Simulation summary

Cs₂HfB₂O₆ in R3̄m
functional: r²SCAN+rVV10
unit cell volume (hexagonal axes, 33 atoms): 502.9 Å³
volume per atom: 15.24 Å³

NbZrP in Pnma
functional: DFT-r2SCAN
unit cell volume: 205.2 Å³
number of formula units Z: 4
volume per atom: 17.10 Å³

Sn₄AuCo in P4/mmm
functional: DFT-PBEsol
unit cell volume (Z = 1): 130.9 Å³

MgZn2Hg2Se2Te3 in P1
functional: DFT (LDA)
unit cell volume: 557.8 Å³
number of atoms in the cell: 20